{"compound": "As2Se2S", "space_group": "C2/m", "system": "Co on As's site, site 4i at 0.29 0 0.87, in the growth that favours it most", "method": "r2SCAN+rVV10 with HSE06 band edges", "remark": "further charges may be stable", "defect formation energy with E_F halfway between the VBM and CBM [eV]": 0.30}
{"compound": "Zn₃BeTe₄ (001) surface", "space_group": "I4̄2m, No. 121", "system": "top layer half a plane of Zn, then 2 Te", "method": "r2SCAN+rVV10", "shift of the outer Zn atoms toward the vacuum, relative to the slab midplane [Å]": -1.30}
{"compound": "K₃Ag₃As₂", "space_group": "R3̄m, No. 166", "system": "carbon substitutional on arsenic (C_As), growth conditions most conducive to defect formation", "method": "r2SCAN+rVV10 with HSE06 band edges", "formation energy in the +2 charge state with the Fermi level at the valence band maximum [eV]": 4.24, "formation energy in the +1 charge state with the Fermi level at the valence band maximum [eV]": 3.71, "formation energy in the 0 charge state with the Fermi level at the valence band maximum [eV]": 4.01, "formation energy in the -1 charge state with the Fermi level at the valence band maximum [eV]": 5.06}
{"compound": "ordered Sr₀.₂Ca₀.₈S", "space_group": "C2/m, No. 12", "method": "DFT (PBEsol)", "lowest zone-center optical phonon frequency (negative if imaginary) [cm-1]": 101.5, "mean high-frequency relative permittivity": 5.139, "long-wavelength refractive index n_∞ averaged over polarisation directions": 2.267}
{"compound": "Rb₂AgAsS₄", "space_group": "Fddd, No. 70", "method": "r2SCAN+rVV10", "electron m* (∥ c) [mₑ]": 0.57, "electron effective mass along b [mₑ]": 0.58, "electron effective mass along [100] [mₑ]": 0.87}
{"compound": "Ca₃LaCr₂Ti₂O₁₂", "space_group": "P1, No. 1", "method": "r2SCAN+U", "electron m* (∥ c) [mₑ]": 2.6, "effective mass of electrons in the [11̄0] direction [mₑ]": 4.0}
{"compound": "BaCuSb", "space_group": "P6̄m2, No. 187", "method": "r2SCAN+rVV10", "elastic stiffness constant C11 [GPa]": 109, "elastic stiffness constant C12 [GPa]": 36.6, "elastic stiffness constant C13 [GPa]": 22.8, "elastic stiffness constant C33 [GPa]": 85.1, "elastic stiffness constant C44 [GPa]": 28.4}
{"compound": "ZnSc4P4S", "space_group": "R3m", "method": "DFT (PBEsol)", "formation energy per atom [eV per atom]": -0.89}
{"compound": "InAsS₃", "space_group": "Cmc2₁, No. 36", "system": "indium-on-arsenic antisite defect (In_As)", "method": "r2SCAN+rVV10 with HSE06 band edges", "remark": "further charges may be stable; Its formation energy is below zero at every Fermi level, so either the crystal takes up this defect in bulk, or a competing phase that would limit it isn't listed", "(0/2-) transition level above the valence band [eV]": 1.06, "(0/2-) transition level below the conduction band [eV]": 0.43}
{"compound": "Ba₆SrZr(BO₃)₆", "space_group": "R3̄, No. 148", "system": "lanthanum substitutional on strontium (La_Sr)", "method": "r2SCAN with HSE06 band edges", "remark": "further charges may be stable", "full width at half maximum of the emission band at 300 K for hole capture at charge 0 [eV]": 0.75}
{"compound": "Mn₂NiPt₉", "space_group": "P4/mmm, No. 123", "method": "DFT (r2SCAN)", "quadrupole asymmetry parameter for manganese": 0.00}
{"compound": "tetragonal CdZnTe₂(100) [zincblende (110)]/orthorhombic NdRhO₃(100)", "method": "r2SCAN+rVV10", "separation work [J m⁻²]": 0.997, "d_min (film–substrate) [Å]": 1.93, "dipole-induced potential shift at the interface [eV]": 0.210}
{"compound": "W₂NiPt₈", "space_group": "C2/m, No. 12", "method": "DFT (r2SCAN)", "maximum ρλ over the transport axes [×10⁻¹⁶ Ω m²]": 17.2, "transport spin polarisation [%]": 4}
{"compound": "ordered Mg₀.₂₅Cd₀.₇₅S", "space_group": "P4̄3m, No. 215", "system": "vanadium substitutional on magnesium", "method": "hybrid DFT (HSE06)", "(+/0) donor level above the valence band [eV]": 2.00, "(+/0) donor level below the conduction band [eV]": 0.70}
{"compound": "CaLa2ZrO6", "space_group": "R3", "method": "r2SCAN shifted to the HSE06 gap", "RI at 589 nm (polarization ⊥ c)": 2.03, "c-axis refractive index at 589 nm": 1.98}
{"compound": "Cs2W3O9(TeO3)", "space_group": "P63", "method": "PBE+U", "static ε_r": 36.2}
{"compound": "Mg₅Nb₃N₈", "space_group": "R3̄m, No. 166", "method": "DFT (r2SCAN)", "mean atoms-in-molecules (AIM) basin volume for Mg [Å3]": 4.6, "mean atoms-in-molecules (AIM) basin volume for Nb [Å3]": 9.8, "mean atoms-in-molecules (AIM) basin volume for N [Å3]": 14.2}
{"compound": "Mg₅CdS₆", "space_group": "C2/m, No. 12", "system": "calculated at 600 K", "method": "DFT (r2SCAN)", "third-order force as a percentage of the second-order force for classical thermal displacements": 28, "percent 4-phonon contribution to τ⁻¹ of heat-carrying phonons": 20}
{"compound": "Pd2AuGaSn", "space_group": "P3m1", "method": "MACE-MPA-0 (machine-learned potential)", "volume [A^3/atom]": 19.1}
{"compound": "Li₃Y₃MnS₈", "space_group": "R3̄m, No. 166", "method": "DFT (r2SCAN)", "net magnetization [μB per atom]": 0.00}
{"compound": "In2TeSe2", "space_group": "I41md", "system": "interstitial Te", "method": "r2SCAN+rVV10 with HSE06 band edges", "remark": "further charges may be stable", "(2+/0) transition level above the valence band [eV]": 0.38, "(2+/0) transition level below the conduction band [eV]": 1.83}
{"compound": "rock-salt ZrN", "system": "under uniaxial strain of +1.2% in the [001] direction", "measured": "unstrained ZrN (NaCl type, Fm-3m): band gap 0 eV (a metal, no gap)", "method": "DFT (LDA)", "calculated band gap E_g [eV]": 0.00}
{"compound": "LiH3N3C3Se3Cl", "space_group": "R3m", "method": "hybrid DFT (HSE06)", "calculated lowest direct bandgap [eV]": 2.469, "orientationally averaged effective hole mass (harmonic average) [mₑ]": 1.093}
{"compound": "Mg7FeSi4O16", "space_group": "P-1", "system": "at 300 K", "method": "r2SCAN+U", "lattice component of thermal conductivity (κ_l) [W m⁻¹ K⁻¹]": 8.1, "isotopically pure lattice thermal conductivity [W m⁻¹ K⁻¹]": 8.2, "κ_ph with boundary scattering for 100 nm grains [W m⁻¹ K⁻¹]": 5.7, "lattice component of thermal diffusivity [mm²/s]": 3.0, "C_V/V [MJ/(m³ K)]": 2.70, "heat-capacity-weighted anharmonic phonon linewidth as a percentage of frequency": 1.4}
{"compound": "V₂Cu₃Pd₃", "space_group": "C222, No. 21", "method": "WC", "remark": "not the ground state", "net magnetization [μB per atom]": 0.26}
{"compound": "Ti₄IrZn", "space_group": "C2/m, No. 12", "method": "DFT (r2SCAN)", "mean atoms-in-molecules (AIM) basin volume for Ir [Å3]": 24.2, "mean atoms-in-molecules (AIM) basin volume for Zn [Å3]": 18.0}
{"compound": "HfCo₃P₂", "space_group": "C2/m, No. 12", "method": "DFT (r2SCAN)", "saturation magnetic polarisation J_s [T]": 0.13, "spin polarization ratio at the Fermi level [%]": 30}
{"compound": "Zr₂TlC MAX phase", "system": "p-type carriers", "method": "r2SCAN + SOC", "remark": "The undoped crystal's own electrons and holes change the coefficient by 10 μV/K or more up to 10²¹ per cm³ at 300 K, up to 10²¹ at 600 K and up to 10²¹ at 900 K, and the second set's often at heavier doping and lower temperature too. Those values hang on the overlap, and on giving electrons and holes the same relaxation time. r2SCAN can close a real gap. HSE06 gives these bands no gap", "Seebeck coefficient (1e+18 cm⁻³ doping, 900 K) [μV K⁻¹]": 20, "Seebeck coefficient (1e+19 cm⁻³ doping, 900 K) [μV K⁻¹]": 20, "Seebeck coefficient (1e+20 cm⁻³ doping, 900 K) [μV K⁻¹]": 20, "Seebeck coefficient (1e+21 cm⁻³ doping, 900 K) [μV K⁻¹]": 19}
{"compound": "RbIrS₂", "space_group": "R3̄m, No. 166", "method": "r2SCAN shifted to the HSE06 gap", "refractive index in the long-wavelength limit": 2.72, "high-frequency dielectric constant": 7.42, "index of refraction n for 589 nm light": 2.99, "birefringence in the long-wavelength limit": 0.511, "optical anisotropy Δn (589 nm)": 0.678, "photon energy hν at the 1 per micron onset of direct absorption [eV]": 2.51}
{"compound": "MgHg₂Se₃", "space_group": "Imm2, No. 44", "method": "G0W0 with spin-orbit coupling", "calculated band gap E_g [eV]": 0.96}
{"compound": "Y₂Ru₃Si", "space_group": "P6₃/mmc, No. 194", "method": "DFT (r2SCAN)", "mean imaginary dielectric constant ε₂ due to interband transitions at wavelengths of 800 to 2500 nm": 53}
{"compound": "C4H14Br4N2Pb", "space_group": "P-1", "method": "r2SCAN+rVV10", "slope of E_g versus pressure [meV/GPa]": -109, "calculated slope of E_g versus the natural logarithm of volume [eV]": 2.03, "calculated logarithmic volume derivative of the minimum direct bandgap [eV]": 2.03, "bulk modulus under hydrostatic loading [GPa]": 18.7}